Simulation summary

Q: What does r2SCAN give for TiCoSi (F-43m)?
A: The highest magnetic moment on any atom is 0.37 μB, the magnetization is 0.27 T, the absolute DOS spin polarization at EF is 98 % and the energy advantage of parallel spin alignment over the best alternative arrangement is 15 meV per magnetic atom.

Q: What does HSE12s+SOC give for a film, in (100) orientation, of Pd4Au5 (slab thickness ca. 8 Å, Miller indices {110} in the underlying cubic lattice, Zn substitution at the outermost Au positions)?
A: The average DOS within approximately ±0.2 eV of the Fermi level is 0.298 states/eV per atom.

Task: estimate the PBEsol+DMFT at 600 K with J = 0.4 eV result for Pr4FeSn8 (Pmm2, #25) (j: 0.4, double counting: following, bands: pbesol, kelvin: 600) (remark: 4f levels left out).
Answer: percentage of magnetic-ion-derived states at the poorer edge of the DMFT gap Eg, reported as 0 if Eg is zero or set by a wide band 0.00 %

Task: estimate the r2SCAN result for the Ca3LaTi4N8(001) surface (Cmm2, #35).
Answer: surface energy per unit area 1.12 J/m^2

Task: estimate the HSE06 + spin-orbit coupling result for n-type carriers in Th3N4 (R-3m, #166).
Answer: maximum S²σ/τ at 300 K 21 ×10¹⁰ W/(m K² s), maximum S²σ/τ at 600 K 49 ×10¹⁰ W/(m K² s) and maximum S²σ/τ at 900 K 70 ×10¹⁰ W/(m K² s)

Task: estimate the r2SCAN result for NiCuAu (C2/m, #12).
Answer: Ni-site μ_spin magnitude (incl. SOC) 0.49 μB

Task: estimate the r2SCAN result for AlGe (Cmc21).
Answer: reflectivity at 450 nm 47 %, reflectivity at 550 nm 45 %, reflectivity at 633 nm 52 % and reflectivity at 650 nm 53 %

Q: What does HLE16 give for Al6S2OSe6 (Imm2, #44)?
A: The directional harmonic mean hole mass ⟨1/mh*⟩⁻¹ is 3.396 m_0.

Task: estimate the r2SCAN result for Cu5AuAl2 (Pbam, #55).
Answer: wavelength of the reflectance dip 560 nm and reflectivity at the dip wavelength 47 %

Task: estimate the r2SCAN result for IrZnIn2 (P6_3/mmc, #194).
Answer: Ir–Zn nearest-neighbor distance 2.57 Å and Ir–In nearest-neighbor distance 2.85 Å

Task: estimate the r2SCAN result for Zr2Ni3Pt3 (Pmmm).
Answer: plasma energy ħω_p 2.22 eV, √⟨v_F²⟩ 3.17 ×10⁵ m/s, resistivity–mean free path product (ρλ) 49.1 ×10⁻¹⁶ Ω m², min. plasma freq. 1.83 eV, ħω_p (max) 2.39 eV and figure of merit ρλ along the optimal transport axis 38.5 ×10⁻¹⁶ Ω m²

Q: What does r2SCAN give for HfNi6Ga (P4/mmm, #123)?
A: The E_f is -0.39 eV atom⁻¹.

Task: estimate the r2SCAN shifted to the HSE06 gap + spin-orbit coupling result for K2Tl2Se2S (C2/m, #12).
Answer: refractive index at 589 nm for light polarized at 50° to a 0.41, n (λ = 589 nm, E at 21° to c) 2.49 and refractive index at 589 nm for light polarized along b 3.17

Q: What does r2SCAN+rVV10 give for LaCuSb2 (P4/nmm)?
A: The averaged La self-IFC is 104 N/m, the averaged Cu self-IFC is 57 N/m and the averaged Sb self-IFC is 99 N/m.

Q: What does r2SCAN+rVV10 give for C4H16CoN11O3 (C2/c)?
A: The valence-band separation Ev1 − Ev2 is 0.00 eV.

Task: estimate the r2SCAN+rVV10 result for Eu2TeI2 (R-3m, #166).
Answer: E above hull 9 meV/atom, cohesive energy 3.93 eV atom⁻¹, D_calc 5.72 g/cm³ and formation energy E_f calculated with spin–orbit coupling (SOC) -1.876 eV atom⁻¹

Task: estimate the r2SCAN+rVV10 result for Pb2ZrTiO6(110) [perovskite (100)] covered by PrOCl(001).
Answer: work of separation per unit area 0.623 J/m^2, minimum atom–atom distance between film and substrate 2.72 Å and interface dipole potential -0.510 eV

Task: estimate the r2SCAN+rVV10 shifted to the HSE06 gap result for K4Tb3TmSe8 (R-3m) (remark: 4f levels left out).
Answer: theoretical excess of the optical onset over the energy gap 0.78 eV, direct absorption onset at α = 10 μm⁻¹ 3.58 eV, direct-transition absorption coefficient α(589 nm) 0.00 per μm and ideal solar cell efficiency η (thickness L = 0.5 μm, direct absorption) 1.4 %

Task: estimate the r2SCAN+rVV10 result for NiVSe2 (P2_1/c, #14).
Answer: number of electrons in occupied 3d states per Ni atom 8.8, centre of gravity of the occupied Ni 3d states with respect to the top of the valence band -2.23 eV, number of electrons in occupied 3d states per V atom 3.9, centre of gravity of the occupied V 3d states with respect to the top of the valence band -2.15 eV, number of electrons in occupied 4p states per Se atom 4.5 and centre of gravity of the occupied Se 4p states with respect to the top of the valence band -3.92 eV

Q: What does HSE06 give for CsRb2SrCl5 (Immm, #71)?
A: The theoretical bandgap is 5.85 eV.

Q: What does r2SCAN+rVV10 give for NaYMgCl6 (P-31c, #163)?
A: The principal EFG component Vzz at the Na site is 0.00 ×10²¹ V/m², the principal EFG component Vzz at the Y site is 2.12 ×10²¹ V/m², the EFG asymmetry parameter η at the Y site is 0.00, the principal EFG component Vzz at the Mg site is -0.018 ×10²¹ V/m², the EFG asymmetry parameter η at the Mg site is 0.00 and the modulus of the magnesium nuclear quadrupole coupling e²Qq/h is 0.085 MHz.

Q: What does r2SCAN+D3(BJ) give for trigonal Se (ε = +1.5% along [1-100], all other strain components zero) (remark: doubtful: it relaxed to a cell whose proportions differ from the given one's by over 8%)?
A: The min. optical phonon freq. at Γ (imag. as negative) is 103.5 cm^-1.

Task: estimate the r2SCAN result for Rh2ZnGa (Fm-3m, #225).
Answer: C11 315 GPa, C12 156 GPa and C44 109 GPa

Q: What does r2SCAN give for Y3Mg3RhPd2 (P-62m, #189)?
A: The mean Bader effective charge QB of Y is 1.59 e, the mean Bader effective charge QB of Mg is 1.36 e, the mean Bader effective charge QB of Rh is -3.60 e and the mean Bader effective charge QB of Pd is -2.61 e.

Task: estimate the r2SCAN result for TlInMo2O8 (Pnma, #62).
Answer: electron DOS effective mass 7.7 m_0, effective density of states in the conduction band at 300 K 5.3e+20 cm^-3, spacing of the two lowest CBs 0.00 eV, hole eff. mass 2.3 m_0, effective hole mass for density of states calculations 2.8 m_0 and effective valence band density of states (300 K) 1.2e+20 cm^-3

Q: What does r2SCAN give for the Si–V antisite pair in C40 VSi2 (P6_222, #180) (charge: 0)?
A: The ΔE for site exchange of a nearby atom pair is 4.19 eV.

Task: estimate the r2SCAN + spin-orbit coupling result for Fr2LiYBr6 (Fm-3m, #225).
Answer: spin-splitting energy ΔE (VB) 0.00 meV, k-linear spin-splitting coefficient of the valence band 0.00 eV Å, conduction-band split-off energy 0.059 eV, spin splitting of the conduction band 0.00 meV and CB spin-splitting coefficient α 0.00 eV Å

Q: What does r2SCAN+rVV10 give for Fm-3m ZrB12(100) on Pca21 ZrO2(100) (remark: this method failed a lab check: work of separation)?
A: The work of separation per unit area is 2.45 J/m^2.

Q: What does r2SCAN give for ScNiAs (P6_3mc, #186)?
A: The CIE 1976 lightness is 76, the a* coordinate in CIELAB color space is -3, the CIELAB b* is 3 and the CIELAB chroma C* is 4.

Task: estimate the r2SCAN result for La6AsO12 (R-3, #148).
Answer: magnetic Curie temperature 59 K, MFA critical temperature Tc 104 K, θCW 104 K and spin-wave bandwidth 487 meV

Task: estimate the PBEsol+DMFT result for Ga2FeAsS3 (Cm, #8) (same cell size and shape as Ga2AlAsS3).
Answer: maximum dynamically screened moment of a d shell in the paramagnetic state 3.196 μB and instantaneous d-shell moment (maximum over sites) 3.313 μB

Q: What does r2SCAN+rVV10 give for Fd-3m NdMg2(100) on Pnnm OsP2(101)?
A: The minimum atom–atom distance between film and substrate is 2.61 Å and the interface dipole potential is -1.37 eV.